{"formula": "Heusler UAu₂In", "experiment": "band gap 0 eV (MnCu2Al type, a metal, no gap)", "xc": "r²SCAN", "theoretical band-gap energy [eV]": 0.00}
{"formula": "Pd6PtSi", "sg": "R-3", "xc": "r²SCAN", "lightness in the CIE L*a*b* color space": 81, "color coordinate a*": 1, "b*": 8, "CIELAB chroma C*": 8}